We ran r2SCAN with HSE06 band edges on a vacancy on the strontium sublattice in Sr₇GeN₆ (No. 60) (Wyckoff position 8d at (0.04, 0.24, 0.52), chemical potentials set by the host's decomposition phases) and found that its formation energy with Fermi level at valence band top (charge +1) is 1.54 eV, its formation energy with Fermi level at valence band top (charge -1) is 4.16 eV and its formation energy with Fermi level at valence band top (charge -2) is 5.17 eV.

We ran rVV10 on an atomically thin sheet of SnGeSSe₃ (No. 8) (1L) and found that its cleavage energy is 0.40 J/m2.

We ran the RPA on formation and cohesion (on r2SCAN's orbitals) on Ba2MoO4 (I4/mmm) and found that its cohesive energy by the RPA is 5.48 eV per atom and its formation energy by the RPA is -2.66 eV per atom.

When KCuSnTe3 (P21/m) is calculated with r2SCAN+rVV10, the quadrupole coupling size (Cu) is 11.7 MHz, the highest NQR line (Cu) is 5.84 MHz, the field gradient Vzz (Sn) is -4.64 ×10²¹ V/m² and the field gradient's asymmetry (Sn) is 0.07.

We ran r2SCAN+U on LaCrO3 (Pnma) and found that its field gradient Vzz (La) is -10.5 ×10²¹ V/m², its field gradient's asymmetry (La) is 0.32, its quadrupole coupling size (La) is 52.2 MHz, its highest NQR line (La) is 11.1 MHz, its field gradient Vzz (Cr) is -0.191 ×10²¹ V/m² and its field gradient's asymmetry (Cr) is 0.22.

When a neutral W vacancy in WRh5 (P-62m) (36-atom cell) is calculated with MS-PBEl, the density of states within about 0.4 eV of the Fermi level is 1.098 states/eV per atom.

When C12H14Br2N2PdS (P-1) is calculated with r2SCAN+rVV10, the field gradient Vzz (S) is -19.4 ×10²¹ V/m², the field gradient's asymmetry (S) is 0.57, the quadrupole coupling size (S) is 32.6 MHz and the highest NQR line (S) is 17.2 MHz.

When YCrO3 (Pnma) (+1.6% uniaxial strain along [100]) is calculated with HSE06 hybrid DFT (remark: not the ground state), the largest spin moment on one atom is 2.842 μB. In the lab, unstrained YCrO3 (orthorhombic perovskite, Pnma) shows an ordered moment of 3 μB (for Cr, neutron diffraction).

When Fe₂Rh₅Zn (No. 139) is calculated with r2SCAN meta-GGA, the field gradient Vzz (Fe) is -0.82 ×10²¹ V/m², the field gradient's asymmetry (Fe) is 0.51, the field gradient Vzz (Zn) is 0.34 ×10²¹ V/m², the field gradient's asymmetry (Zn) is 0.50, the quadrupole coupling size (Zn) is 1.00 MHz and the highest NQR line (Zn) is 0.288 MHz.

When Zr₇B₈N₃ (No. 164) is calculated with r2SCAN meta-GGA, the magnetic moment is 0.00 μB/atom.

When Rb₂ScInO₄ (No. 164) is calculated with r2SCAN meta-GGA, the energy above hull is 4 meV/atom, the cohesive energy is 4.74 eV/atom and the density is 5.44 g/cm³.

When PrPdSb₂ (No. 129) is calculated with r2SCAN+rVV10, the width of hyperbolic range is 0.00 eV and the mean interband ε2 from 800 to 2500 nm is 38.

We ran r2SCAN meta-GGA on HfZrB₃ (No. 63) and found that its field gradient Vzz (Hf) is -12.9 ×10²¹ V/m², its field gradient's asymmetry (Hf) is 0.23, its quadrupole coupling size (Hf) is 1051 MHz, its highest NQR line (Hf) is 224 MHz, its field gradient Vzz (Zr) is 3.93 ×10²¹ V/m² and its field gradient's asymmetry (Zr) is 0.10.

We ran r2SCAN meta-GGA on Na₂VPN₄ (No. 82) and found that its mean Bader charge (Na) is 0.86 e, its mean Bader charge (V) is 2.03 e, its mean Bader charge (P) is 3.57 e and its mean Bader charge (N) is -1.83 e.

When Mn₅Ge₂ (No. 72) (temperature: 300 K) is calculated with r2SCAN meta-GGA, the median free path (heat carriers) is 11 nm, the median speed (heat carriers) is 2.3 km/s and the median lifetime (heat carriers) is 4.3 ps.

When Si on Ta's site in Ta3N5 (Cmcm) (site 8f at 0 0.13 0.56, in equilibrium with the phases into which the crystal would decompose) is calculated with r2SCAN with HSE06 band edges (remark: further charges may be stable), the formation energy with Fermi level at valence band top (charge +1) is 2.39 eV and the formation energy with Fermi level at valence band top (charge -1) is 3.94 eV.